Calculated properties

When La5Sb2Te2 in Cmce is calculated with r²SCAN+rVV10, the conventional cell volume (36 atoms) is 1175 Å³.

When K3Na5Cl8 in R-3m is calculated with r²SCAN+rVV10, the cell volume V (hexagonal axes) is 1188 Å³ and the number of atoms in the cell is 48.

When Zr4WC4 in I4/m is calculated with MS1, the unit cell volume is 245.4 Å³ and the number of formula units Z is 2.

We ran DFT-PBEsol on Ca2Sc3N4 in R-3m and found that its unit-cell volume (hexagonal axes) is 386.9 Å³ and its number of formula units Z is 3.

When HfTiMn4 in F-43m is calculated with DFT-PBEsol, the volume of the unit cell is 310.1 Å³, the number of formula units Z is 4 and the volume per atom is 12.92 Å³.

We ran PET-OMAD-S+D3(BJ) (machine-learned potential) on HfSSe in P3m1 and found that its unit-cell volume is 64.20 Å³, its number of atoms in the cell is 3 and its volume per atom is 21.40 Å³.

We ran MACE-MPA-0 (machine-learned potential) on Mn2Au3Ni3 in P-4m2 and found that its volume of the conventional unit cell is 115.6 Å³ and its number of atoms in the cell is 8.

When ZnSnSb2 in P2/m is calculated with r²SCAN+rVV10, the unit cell volume is 255.8 Å³, the number of atoms in the cell is 8 and the volume per atom is 31.97 Å³.